Q: What does r2SCAN+rVV10 give for Mn as a dilute alloying solute in rock-salt SnTe in Fm-3m (remark: it replaces Sn)?
A: The solution enthalpy at the solid solubility limit is 0.33 eV, the solute relaxation volume is -15.0 Å³ per solute atom and the magnetic moment of the solute atom is 4.5 μ_B.

Task: estimate the HSE06 result for Mg$_{3}$Zn$_{2}$S$_{3}$Se$_{2}$ in R3m.
Answer: calculated minimum direct energy gap 3.131 eV

Task: estimate the r2SCAN+rVV10 result for Sr$_{2}$InBi$_{4}$ in I4/mmm.
Answer: ρλ product along the least favorable axis 55.9 ×10⁻¹⁶ Ω m²

Q: What does HSE06 give for Na$_{2}$NbI$_{6}$ in R-3?
A: The maximum magnitude of the atomic-sphere moment μ(Nb) is 0.79 μ_B.

Q: What does r2SCAN give for the (011) surface of Hf3B4 in Immm (ending in half a plane of Hf over Hf and B)?
A: The WF is 3.56 eV.

Q: What does r2SCAN give for Cd$_{5}$OS$_{4}$ in I-4m2?
A: The volume is 23.1 Å3/atom.

Q: What does r2SCAN give for Nb$_{2}$InB in R-3m?
A: The ρλ product along the least favorable axis is 36.0 ×10⁻¹⁶ Ω m².

Q: What does optB88-vdW give for a C atom occupying a N lattice site (next to 2 Si and 2 Sn) in Sn$_{3}$GeSi$_{2}$N$_{8}$ in R3m (1 out of 16) (remark: doubtful: it includes the strain energy of another functional's geometry)?
A: The substitution energy E$_{sub}$ is 3.04 eV.

Q: What does r2SCAN give for SrMgNi4 in F-43m?
A: The principal component of the electric field gradient at the strontium site is 0.00 ×10²¹ V/m², the principal component of the electric field gradient at the magnesium site is 0.00 ×10²¹ V/m², the principal component of the electric field gradient at the nickel site is -1.34 ×10²¹ V/m², the EFG asymmetry (Ni) is 0.00, the magnitude of e²qQ/h at the Ni site is 5.26 MHz and the highest ν$_{NQR}$(Ni) is 2.63 MHz.

Task: estimate the r2SCAN result for Li$_{3}$As$_{11}$ in Cm.
Answer: electron effective mass m$_{n}$* (density of states) 0.29 m₀, effective density of states in the conduction band at 300 K 4e+18 cm⁻³, energy separation between the two lowest conduction bands 0.56 eV, valence-band hole effective mass 0.66 m₀, density-of-states mass m$_{d}$* for holes 0.64 m₀ and VB effective density of states at 300 K 1.3e+19 cm⁻³

Q: What does r2SCAN give for Ir$_{7}$Si in Fm-3m?
A: The nearest-neighbour spacing d(Ir–Ir) is 2.70 Å and the distance between the nearest iridium and silicon atoms is 2.70 Å.

Q: What does r2SCAN+rVV10 with HSE06 band edges give for a N atom occupying a Se lattice site in Ge$_{4}$TeSe$_{3}$ in R3m?
A: The acceptor ionization energy (0/-) is 0.00 eV and the (0/-) acceptor level below the conduction band is 0.36 eV.

Task: estimate the r2SCAN shifted to the HSE06 gap result for La$_{4}$OS$_{4}$Cl$_{2}$ in Cmc2$_{1}$.
Answer: real part of the refractive index for E ∥ a at 589 nm 2.42, n (E ∥ b, λ = 589 nm) 2.36 and index of refraction along c at a wavelength of 589 nm 2.42

Task: estimate the LAK result for MnP-type IrSi (uniaxial strain ∥ [010]: +1.5%).
Answer: electronic density of states near the Fermi level (within about 0.2 eV) 0.441 states/eV per atom

Task: estimate the r2SCAN result for Pr$_{3}$Si$_{2}$S$_{8}$I in C2/c (temperature: 300 K).
Answer: force from third-order IFCs as % of that from second-order IFCs at classical thermal displacements 16, percent 4-phonon contribution to τ⁻¹ of heat-carrying phonons 10 and percentage of κ$_{lat}$ carried by phonon coherences 18

Q: What does r2SCAN shifted to the HSE06 gap give for Li$_{2}$IrF$_{6}$ in P4$_{2}$/mnm?
A: The refractive index at 589 nm (E ⊥ c) is 1.71 and the index of refraction along c at a wavelength of 589 nm is 1.91.

Q: What does PBEsol give for PbGe3 in R3m?
A: The formation enthalpy is 0.20 eV/atom.

Task: estimate the r2SCAN result for SrSiN2 in I-42d.
Answer: mean Bader basin volume V$_{Bader}$ of Sr 16.3 Å^3, mean Bader basin volume V$_{Bader}$ of Si 3.4 Å^3 and mean Bader basin volume V$_{Bader}$ of N 16.4 Å^3

Q: What does r2SCAN give for Hf3PbC in Cmcm?
A: The electronic density of states near the Fermi level (within about 0.2 eV) is 0.415 states/eV per atom.

Task: estimate the r2SCAN+rVV10 result for non-crystalline (ZnO)$_{0.793}$(In$_{2}$O$_{3}$)$_{0.115}$(Ga$_{2}$O$_{3}$)$_{0.034}$(SiO$_{2}$)$_{0.057}$ (remark: a learned potential made the glass).
Answer: harmonic phonon specific heat at 100 K 0.219 kJ/(kg K), harmonic phonon specific heat at 150 K 0.309 kJ/(kg K), harmonic phonon specific heat at 200 K 0.377 kJ/(kg K), harmonic phonon specific heat at 250 K 0.426 kJ/(kg K), harmonic phonon specific heat at 300 K 0.462 kJ/(kg K) and harmonic phonon specific heat at 400 K 0.507 kJ/(kg K)

Task: estimate the r2SCAN + spin-orbit coupling result for Sr2NAt in R-3m.
Answer: valence-band spin-splitting energy 0.00 meV, valence-band spin-splitting coefficient α 0.00 eV Å, spin-splitting energy ΔE (CB) 0.00 meV and linear spin-splitting coefficient of the conduction band 0.00 eV Å

Task: estimate the HSE06 result for ScGaAl2N4 in Cmmm (-0.75% uniaxial strain along [100]).
Answer: calculated band gap 3.49 eV

Task: estimate the r2SCAN result for KBeVSe3 in Cmcm.
Answer: effective mass of electrons along the crystallographic a axis 0.55 m₀, electron effective mass m$_{e}$* along the b direction 11 m₀ and conduction-band effective mass along c 14 m₀

Q: What does HSE06 with spin-orbit coupling give for SrMgCdP$_{2}$ in P2$_{1}$/m?
A: The calculated band gap is 1.87 eV.